At the r2SCAN+rVV10 level, Pr₂Zn₂I (P6₃/mmc, #194) shows a volume of the unit cell (10 atoms) of 272.3 Å³.
At the r2SCAN level, Hf₂CoSi₂ (P4/mbm, #127) shows a volume of the unit cell of 154.0 Å³ and a number of atoms in the cell of 10.